crystal  space group  method  sizes of spin moments (with spin-orbit coupling, Cr) [μB]
CrPd9Sb2  P4/mmm  r2SCAN  3.53